ordered Hg0.5Zn0.5Te (space group Pna21) / r2SCAN+rVV10 shifted to the HSE06 gap / long-wavelength refractive index: 3.00 / clamped-ion dielectric permittivity ε(∞): 9.02 / 589 nm refractive index: 3.35 / Δn (long-wavelength limit): 0.040 / birefringence at a wavelength of 589 nm: 0.068 / direct absorption edge (α = 1 μm⁻¹): 1.16 eV
PtGeSe (space group P213) / r2SCAN shifted to the HSE06 gap / long-wavelength refractive index: 4.32 / clamped-ion dielectric permittivity ε(∞): 18.6 / 589 nm refractive index: 5.98 / direct absorption edge (α = 1 μm⁻¹): 1.56 eV / theoretical onset energy in excess of the band gap E_g: 0.47 eV / direct absorption edge (α = 10 μm⁻¹): 1.63 eV
scandium tungsten hydride Sc2WH6 (space group Fm-3m) / r2SCAN shifted to the HSE06 gap / long-wavelength refractive index: 3.22 / clamped-ion dielectric permittivity ε(∞): 10.4 / 589 nm refractive index: 3.64 / direct absorption edge (α = 1 μm⁻¹): 1.58 eV / theoretical onset energy in excess of the band gap E_g: 0.06 eV / direct absorption edge (α = 10 μm⁻¹): 1.76 eV
Pb9O4Br10 (space group P4/n) / r2SCAN shifted to the HSE06 gap with spin–orbit coupling / long-wavelength refractive index: 2.36 / clamped-ion dielectric permittivity ε(∞): 5.55 / 589 nm refractive index: 2.51 / Δn (long-wavelength limit): 0.071 / birefringence at a wavelength of 589 nm: 0.102 / Abbe number: 11
potassium lanthanum chloride K2LaCl5 (space group Pnma) / r2SCAN+rVV10 shifted to the HSE06 gap / long-wavelength refractive index: 1.70 / clamped-ion dielectric permittivity ε(∞): 2.89 / 589 nm refractive index: 1.72 / Δn (long-wavelength limit): 0.011 / birefringence at a wavelength of 589 nm: 0.011 / Abbe number: 48
Ba-Bi compound Ba3Bi2 (space group P-3m1) / r2SCAN shifted to the HSE06 gap with spin–orbit coupling / long-wavelength refractive index: 3.35 / clamped-ion dielectric permittivity ε(∞): 11.2 / 589 nm refractive index: 3.39 / Δn (long-wavelength limit): 0.080 / birefringence at a wavelength of 589 nm: 0.084 / direct absorption edge (α = 1 μm⁻¹): 0.66 eV
CsH (space group Cmcm) / r2SCAN+rVV10 shifted to the HSE06 gap / long-wavelength refractive index: 1.78 / clamped-ion dielectric permittivity ε(∞): 3.19 / 589 nm refractive index: 1.85 / Δn (long-wavelength limit): 0.013 / birefringence at a wavelength of 589 nm: 0.020 / Abbe number: 16 [lab value: CsH (Fm-3m): refractive index 1.28 (at 589 nm)]
Rb2(HF)(BF4)F (space group Cm) / r2SCAN shifted to the HSE06 gap / long-wavelength refractive index: 1.37 / clamped-ion dielectric permittivity ε(∞): 1.88 / 589 nm refractive index: 1.38 / Δn (long-wavelength limit): 0.018 / birefringence at a wavelength of 589 nm: 0.018 / Abbe number: 130
silver platinum oxide AgPtO2 (space group P2/m) / r2SCAN shifted to the HSE06 gap / long-wavelength refractive index: 2.81 / clamped-ion dielectric permittivity ε(∞): 7.90 / 589 nm refractive index: 3.27 / Δn (long-wavelength limit): 0.192 / birefringence at a wavelength of 589 nm: 0.309 / direct absorption edge (α = 1 μm⁻¹): 1.96 eV
Cs2PaCl2F4 (space group C2/m) / r2SCAN+rVV10 shifted to the HSE06 gap / long-wavelength refractive index: 1.57 / clamped-ion dielectric permittivity ε(∞): 2.45 / 589 nm refractive index: 1.58 / Δn (long-wavelength limit): 0.054 / birefringence at a wavelength of 589 nm: 0.056 / Abbe number: 64
UH2Br (space group R-3m) / r2SCAN+rVV10 shifted to the HSE06 gap / long-wavelength refractive index: 2.69 / clamped-ion dielectric permittivity ε(∞): 7.21 / Δn (long-wavelength limit): 0.397 / birefringence at a wavelength of 589 nm: 1.191 / direct absorption edge (α = 1 μm⁻¹): 1.67 eV
strontium bismuth tantalum oxide SrBiTaO6 (space group P-31c) / r2SCAN shifted to the HSE06 gap / long-wavelength refractive index: 2.04 / clamped-ion dielectric permittivity ε(∞): 4.17 / 589 nm refractive index: 2.13 / Δn (long-wavelength limit): 0.211 / birefringence at a wavelength of 589 nm: 0.260 / Abbe number: 15
CsPaOBr4 (space group C2/m) / r2SCAN shifted to the HSE06 gap with spin–orbit coupling / long-wavelength refractive index: 1.87 / clamped-ion dielectric permittivity ε(∞): 3.51 / 589 nm refractive index: 1.92 / Δn (long-wavelength limit): 0.124 / birefringence at a wavelength of 589 nm: 0.150 / Abbe number: 23
Li2MgCdAs2 (space group P-4m2) / r2SCAN shifted to the HSE06 gap / long-wavelength refractive index: 2.89 / clamped-ion dielectric permittivity ε(∞): 8.34 / 589 nm refractive index: 3.30 / Δn (long-wavelength limit): 0.002 / birefringence at a wavelength of 589 nm: 0.037 / direct absorption edge (α = 1 μm⁻¹): 1.62 eV
KSb3O5 (space group P21/c) / r2SCAN shifted to the HSE06 gap / long-wavelength refractive index: 1.98 / clamped-ion dielectric permittivity ε(∞): 3.94 / 589 nm refractive index: 2.05 / Δn (long-wavelength limit): 0.091 / birefringence at a wavelength of 589 nm: 0.105 / Abbe number: 20
calcium lanthanum iron oxide CaLa2Fe3O9 (space group Pnma) / r2SCAN+U shifted to the HSE06 gap / long-wavelength refractive index: 2.92 / clamped-ion dielectric permittivity ε(∞): 8.51 / 589 nm refractive index: 2.30 / Δn (long-wavelength limit): 0.156 / birefringence at a wavelength of 589 nm: 1.307 / direct absorption edge (α = 1 μm⁻¹): 0.91 eV
magnesium chromium fluoride Mg2CrF6 (space group P42/mnm) / r2SCAN+U shifted to the HSE06 gap / long-wavelength refractive index: 1.42 / clamped-ion dielectric permittivity ε(∞): 2.03 / 589 nm refractive index: 1.43 / Δn (long-wavelength limit): 0.011 / birefringence at a wavelength of 589 nm: 0.011 / Abbe number: 98
strontium calcium zirconium oxide SrCaZr2O6 (space group Cmmm) / r2SCAN shifted to the HSE06 gap / long-wavelength refractive index: 1.98 / clamped-ion dielectric permittivity ε(∞): 3.94 / 589 nm refractive index: 2.02 / Δn (long-wavelength limit): 0.018 / birefringence at a wavelength of 589 nm: 0.018 / Abbe number: 37
rubidium uranium plutonium selenide Rb2UPu2Se6 (space group C2/m) / r2SCAN+rVV10 shifted to the HSE06 gap / long-wavelength refractive index: 2.37 / clamped-ion dielectric permittivity ε(∞): 5.61 / 589 nm refractive index: 2.97 / Δn (long-wavelength limit): 0.459 / birefringence at a wavelength of 589 nm: 1.323 / direct absorption edge (α = 1 μm⁻¹): 1.85 eV
Rb2Na2IrO4 (space group P21/c) / r2SCAN shifted to the HSE06 gap / long-wavelength refractive index: 1.92 / clamped-ion dielectric permittivity ε(∞): 3.68 / 589 nm refractive index: 2.02 / Δn (long-wavelength limit): 0.134 / birefringence at a wavelength of 589 nm: 0.154 / direct absorption edge (α = 1 μm⁻¹): 2.53 eV
BaPd2S4 (space group P21/m) / r2SCAN shifted to the HSE06 gap / long-wavelength refractive index: 2.90 / clamped-ion dielectric permittivity ε(∞): 8.41 / 589 nm refractive index: 3.62 / Δn (long-wavelength limit): 0.149 / birefringence at a wavelength of 589 nm: 0.446 / direct absorption edge (α = 1 μm⁻¹): 2.06 eV
C18H16 (space group P21/c) / r2SCAN+rVV10 shifted to the HSE06 gap / long-wavelength refractive index: 2.18 / clamped-ion dielectric permittivity ε(∞): 4.76 / Δn (long-wavelength limit): 1.284 / birefringence at a wavelength of 589 nm: 2.699 / direct absorption edge (α = 1 μm⁻¹): 2.43 eV
Pb(SeO3)2 (space group P21/c) / r2SCAN shifted to the HSE06 gap / long-wavelength refractive index: 2.00 / clamped-ion dielectric permittivity ε(∞): 4.00 / 589 nm refractive index: 2.10 / Δn (long-wavelength limit): 0.130 / birefringence at a wavelength of 589 nm: 0.135 / Abbe number: 12
sodium yttrium bismuth selenide Na3YBi2Se6 (space group C2/m) / r2SCAN shifted to the HSE06 gap with spin–orbit coupling / long-wavelength refractive index: 2.98 / clamped-ion dielectric permittivity ε(∞): 8.90 / 589 nm refractive index: 4.10 / Δn (long-wavelength limit): 0.295 / birefringence at a wavelength of 589 nm: 0.923 / direct absorption edge (α = 1 μm⁻¹): 2.03 eV
uranium molybdenum oxide UMoO5 (space group Pcca) / r2SCAN+U shifted to the HSE06 gap / long-wavelength refractive index: 2.34 / clamped-ion dielectric permittivity ε(∞): 5.46 / 589 nm refractive index: 2.66 / Δn (long-wavelength limit): 0.079 / birefringence at a wavelength of 589 nm: 0.270 / direct absorption edge (α = 1 μm⁻¹): 2.15 eV
InWOF2 (space group P4/mmm) / r2SCAN+U shifted to the HSE06 gap / long-wavelength refractive index: 2.39 / clamped-ion dielectric permittivity ε(∞): 5.72 / 589 nm refractive index: 2.78 / Δn (long-wavelength limit): 0.219 / birefringence at a wavelength of 589 nm: 0.168 / direct absorption edge (α = 1 μm⁻¹): 1.85 eV
potassium mercury beryllium fluoride KHgBe2F8 (space group C2/m) / r2SCAN shifted to the HSE06 gap / long-wavelength refractive index: 1.92 / clamped-ion dielectric permittivity ε(∞): 3.70 / 589 nm refractive index: 1.18 / Δn (long-wavelength limit): 0.122 / birefringence at a wavelength of 589 nm: 0.894 / direct absorption edge (α = 1 μm⁻¹): 1.16 eV
cesium rubidium ruthenium fluoride Cs2RbRuF6 (space group Fm-3m) / r2SCAN shifted to the HSE06 gap / long-wavelength refractive index: 1.54 / clamped-ion dielectric permittivity ε(∞): 2.37 / 589 nm refractive index: 1.55 / direct absorption edge (α = 1 μm⁻¹): 7.02 eV / theoretical onset energy in excess of the band gap E_g: 4.36 eV / direct absorption edge (α = 10 μm⁻¹): 7.47 eV
TlInCr2O8 (space group P-3m1) / r2SCAN shifted to the HSE06 gap / long-wavelength refractive index: 2.03 / clamped-ion dielectric permittivity ε(∞): 4.13 / 589 nm refractive index: 2.12 / Δn (long-wavelength limit): 0.021 / birefringence at a wavelength of 589 nm: 0.012 / Abbe number: 15
KCaGeBr5 (space group C2/c) / r2SCAN+rVV10 shifted to the HSE06 gap / long-wavelength refractive index: 1.89 / clamped-ion dielectric permittivity ε(∞): 3.57 / 589 nm refractive index: 1.96 / Δn (long-wavelength limit): 0.088 / birefringence at a wavelength of 589 nm: 0.106 / Abbe number: 18
ZrSeSI2 (space group P-1) / r2SCAN+rVV10 shifted to the HSE06 gap / long-wavelength refractive index: 2.49 / clamped-ion dielectric permittivity ε(∞): 6.22 / 589 nm refractive index: 2.88 / Δn (long-wavelength limit): 0.096 / birefringence at a wavelength of 589 nm: 0.193 / direct absorption edge (α = 1 μm⁻¹): 2.09 eV
Pb2LuAl3O8 (space group Pn-3m) / r2SCAN shifted to the HSE06 gap / long-wavelength refractive index: 1.92 / clamped-ion dielectric permittivity ε(∞): 3.67 / 589 nm refractive index: 1.96 / Abbe number: 28 / direct absorption edge (α = 1 μm⁻¹): 4.41 eV / theoretical onset energy in excess of the band gap E_g: 0.35 eV